## monoclinic ordered AgAl₀.₅Ga₀.₅Se₂ (space group #7)
PBEsol results
unit cell volume: 387.3 Å³
number of atoms in the cell: 16
volume per atom: 24.21 Å³